Cu₂CdGeSe₂S₂ in C2, No. 5, Al_Ge defect, defect formation energy minimized over growth conditions
functional: r2SCAN with HSE06 band edges
E_f(q = 0, EF = E_VBM): 1.14 eV
E_f(q = -1, EF = E_VBM): 1.19 eV

In₆TeO₁₂ in R3̄, No. 148, Hᵢ defect, defect formation energy minimized over growth conditions
functional: r2SCAN with HSE06 band edges
E_f(q = +1, EF = E_VBM): -1.83 eV
E_f(q = 0, EF = E_VBM): 1.02 eV

SrCaSn in Pnma, No. 62, Ca_Sr defect, defect formation energy minimized over growth conditions
functional: r2SCAN with HSE06 band edges
E_f(q = 0, EF = E_VBM): 0.06 eV

Mg3MoN4 in Pmn21, Mo on N's site, site 2a at 0 0.83 0.14, in equilibrium with the phases into which the crystal would decompose
functional: r2SCAN with HSE06 band edges
remark: further charges may be stable
E_f(q = +2, EF = E_VBM): 2.98 eV
E_f(q = +1, EF = E_VBM): 5.54 eV
E_f(q = 0, EF = E_VBM): 8.47 eV
E_f(q = -1, EF = E_VBM): 12.00 eV
E_f(q = -2, EF = E_VBM): 16.00 eV
E_f(q = -3, EF = E_VBM): 20.34 eV